- TlGaZrBr6 (P-31c): r2SCAN+rVV10 field gradient Vzz (Zr) -0.048 ×10²¹ V/m², field gradient's asymmetry (Zr) 0.00, quadrupole coupling size (Zr) 0.206 MHz, highest NQR line (Zr) 0.062 MHz, field gradient Vzz (Br) -11.7 ×10²¹ V/m², field gradient's asymmetry (Br) 0.94
- CsSnBrF2 (Cm): r2SCAN+rVV10 field gradient Vzz (Cs) -5.92 ×10²¹ V/m², field gradient's asymmetry (Cs) 0.18, quadrupole coupling size (Cs) 0.491 MHz, highest NQR line (Cs) 0.105 MHz, field gradient Vzz (Sn) -23.4 ×10²¹ V/m², field gradient's asymmetry (Sn) 0.36
- Ba3SbAs (P2_1/c): r2SCAN+rVV10 bulk modulus 28 GPa
- RhIrGe4 (C2/c): DFT-r2SCAN elastic constant (C46) 0.0 GPa
- 2H-BaNiO3 (P63/mmc), Ba on Ni's site: r2SCAN with HSE06 band edges unpaired electrons (charge -1) 1, unpaired electrons (charge -2) 0.00
- Zn4O3S (I-42m), +0.8% uniaxial strain parallel to [110]: DFT-PBEsol hole mass (harmonic mean over directions) 0.371 m_e, energy relative to the unstrained cell 0.252 meV/atom, uniaxial stress, positive in tension 0.814 GPa
- CeEuTe4 (P4mm): r2SCAN+rVV10 site moments (Ce) 0.97 μB, site moments (Eu) 6.72 μB
- YRh6As4 (P-6m2): DFT-r2SCAN reflectance (450 nm) 46 %, reflectance (550 nm) 52 %, reflectance (633 nm) 50 %, reflectance (650 nm) 50 %
- Pb2NbO2(SeO3)2Cl (P2_1), sulfur incorporated on the chlorine sublattice, at the allowed chemical potentials that minimize its formation energy: r2SCAN with HSE06 band edges (remark: further charges may be stable) formation energy with Fermi level at valence band top (charge +3) -0.23 eV, formation energy with Fermi level at valence band top (charge +2) 1.28 eV, formation energy with Fermi level at valence band top (charge +1) 2.91 eV, formation energy with Fermi level at valence band top (charge 0) 4.16 eV, formation energy with Fermi level at valence band top (charge -1) 5.67 eV
- InSbS3 (C2/m), -1% biaxial strain in the (100) plane: HSE06+D3(BJ) volume 23 Å³/atom
- Bi5O7(NO3) (P2_1/c): DFT-HSE06 calculated band gap 3.9 eV
- MgCl2·2H2O (C2/m): r2SCAN+rVV10 rms displacement along one axis at 298 K (Mg) 0.124 Å, rms displacement along one axis at 298 K (O) 0.165 Å, rms displacement along one axis at 298 K (H) 0.211 Å, rms displacement along one axis at 298 K (Cl) 0.135 Å